Simulation summary

GAM predicts that In6Rh4Sc3Zr3 in #38 has a unit cell volume (Z = 2) of 657.2 Å³ and a volume per atom of 20.54 Å³.